Calculated properties

| crystal | space group | theory | cell volume (2 atoms) [Å³] |
|---|---|---|---|
| NiPt | P6̄m2, #187 | DFT-PBE | 27.23 |